Computed values

HSE03 gives Ag2Sr (P6/mmm, hexagonal) a unit cell volume of 82.74 Å³ and a number of atoms in the cell of 3.

DFT-r2SCAN predicts that InSb (P4/mmm, tetragonal) has a unit cell volume of 57.66 Å³ and a number of formula units Z of 1.

r2SCAN+U predicts that PtCoO3 (Fdd2, orthorhombic) has a unit cell volume of 946.4 Å³ and a number of formula units Z of 16.

r2SCAN+SOC predicts that GaCu6 (R-3m, rhombohedral) has a unit cell volume (hexagonal axes, 21 atoms) of 249.3 Å³ and a volume per atom of 11.87 Å³.

DFT-r2SCAN predicts that TlCd2PaO6 (R3) has a unit cell volume (hexagonal axes) of 432.9 Å³, a number of atoms in the cell of 30 and a volume per atom of 14.43 Å³.

DFT-r2SCAN gives HfCoGe2 (Pbam) a unit cell volume (Z = 12) of 725.3 Å³ and a volume per atom of 15.11 Å³.

DFT-r2SCAN predicts that La2MgCu3Ge4 (P-4m2) has a unit cell volume of 190.7 Å³ and a number of formula units Z of 1.

r2SCAN+rVV10 predicts that Pa2LiKS6 (R3, rhombohedral) has a unit cell volume (hexagonal axes) of 765.3 Å³, a number of formula units Z of 3 and a volume per atom of 25.51 Å³.